Simulation summary

Calculations on trigonal NiSbAsO$_6$ (P$\bar{3}$1c) with r2SCAN+U yield a phonon entropy at 50 K of 6.3 J/(mol K), a phonon entropy at 100 K of 27.9 J/(mol K), a phonon entropy at 200 K of 85.5 J/(mol K), a phonon entropy at 298 K of 140.4 J/(mol K), a phonon entropy at 600 K of 268.2 J/(mol K) and a phonon entropy at 1000 K of 376.2 J/(mol K).
Calculations on LaGa3(BO3)4 (R32) with r2SCAN meta-GGA yield a phonon entropy at 50 K of 16 J/(mol K), a phonon entropy at 100 K of 64 J/(mol K), a phonon entropy at 200 K of 186 J/(mol K), a phonon entropy at 298 K of 296 J/(mol K), a phonon entropy at 600 K of 554 J/(mol K) and a phonon entropy at 1000 K of 782 J/(mol K).
Calculations on monoclinic Nb$_2$PtSe$_2$S$_4$ (C2/m) with r2SCAN+rVV10 yield a phonon entropy at 50 K of 25.2 J/(mol K), a phonon entropy at 100 K of 77.4 J/(mol K), a phonon entropy at 200 K of 179.1 J/(mol K), a phonon entropy at 298 K of 254.7 J/(mol K), a phonon entropy at 600 K of 402.3 J/(mol K) and a phonon entropy at 1000 K of 515.7 J/(mol K).
With r2SCAN+U, we obtain for Sr2NiRhO6 (I4/m) a phonon entropy at 50 K of 16 J/(mol K), a phonon entropy at 100 K of 61 J/(mol K), a phonon entropy at 200 K of 153 J/(mol K), a phonon entropy at 298 K of 227 J/(mol K), a phonon entropy at 600 K of 382 J/(mol K) and a phonon entropy at 1000 K of 505 J/(mol K).
Calculations on orthorhombic Mg$_2$InPN$_4$ (Pmn2$_1$) with r2SCAN meta-GGA yield a phonon entropy at 50 K of 4.8 J/(mol K), a phonon entropy at 100 K of 22.4 J/(mol K), a phonon entropy at 200 K of 68.0 J/(mol K), a phonon entropy at 298 K of 113.6 J/(mol K), a phonon entropy at 600 K of 223.2 J/(mol K) and a phonon entropy at 1000 K of 317.6 J/(mol K).
With r2SCAN meta-GGA, we obtain for LaZr2F11 (Ibam) a phonon entropy at 50 K of 34 J/(mol K), a phonon entropy at 100 K of 108 J/(mol K), a phonon entropy at 200 K of 249 J/(mol K), a phonon entropy at 298 K of 360 J/(mol K), a phonon entropy at 600 K of 582 J/(mol K) and a phonon entropy at 1000 K of 756 J/(mol K).
With r2SCAN+rVV10, we obtain for AgC2N3 (P3121) a phonon entropy at 50 K of 27.0 J/(mol K), a phonon entropy at 100 K of 59.4 J/(mol K), a phonon entropy at 200 K of 109.8 J/(mol K), a phonon entropy at 298 K of 147.6 J/(mol K), a phonon entropy at 600 K of 225.6 J/(mol K) and a phonon entropy at 1000 K of 291.0 J/(mol K).
Calculations on orthorhombic DyAsSe (Pnma) with r2SCAN meta-GGA yield a phonon entropy at 50 K of 11.7 J/(mol K), a phonon entropy at 100 K of 40.2 J/(mol K), a phonon entropy at 200 K of 83.7 J/(mol K), a phonon entropy at 298 K of 111.9 J/(mol K), a phonon entropy at 600 K of 163.2 J/(mol K) and a phonon entropy at 1000 K of 201.3 J/(mol K).
Calculations on rhombohedral potassium chromium sulfide KCrS$_2$ (R$\bar{3}$m) with r2SCAN meta-GGA yield a phonon entropy at 50 K of 6.4 J/(mol K), a phonon entropy at 100 K of 28.8 J/(mol K), a phonon entropy at 200 K of 75.2 J/(mol K), a phonon entropy at 298 K of 109.6 J/(mol K), a phonon entropy at 600 K of 175.6 J/(mol K) and a phonon entropy at 1000 K of 226.0 J/(mol K).
With r2SCAN meta-GGA, we obtain for rhombohedral SrGe(BO$_3$)$_2$ (R$\bar{3}$) a phonon entropy at 50 K of 8 J/(mol K), a phonon entropy at 100 K of 34 J/(mol K), a phonon entropy at 200 K of 93 J/(mol K), a phonon entropy at 298 K of 147 J/(mol K), a phonon entropy at 600 K of 276 J/(mol K) and a phonon entropy at 1000 K of 390 J/(mol K).
Calculations on Ac6OsO12 (R-3) with r2SCAN meta-GGA yield a phonon entropy at 50 K of 57 J/(mol K), a phonon entropy at 100 K of 162 J/(mol K), a phonon entropy at 200 K of 353 J/(mol K), a phonon entropy at 298 K of 504 J/(mol K), a phonon entropy at 600 K of 804 J/(mol K) and a phonon entropy at 1000 K of 1039 J/(mol K).
Calculations on trigonal Ba$_3$Te$_2$S (P$\bar{3}$m1) with r2SCAN+rVV10 yield a phonon entropy at 50 K of 51.0 J/(mol K), a phonon entropy at 100 K of 124.8 J/(mol K), a phonon entropy at 200 K of 219.6 J/(mol K), a phonon entropy at 298 K of 277.2 J/(mol K), a phonon entropy at 600 K of 381.0 J/(mol K) and a phonon entropy at 1000 K of 457.2 J/(mol K).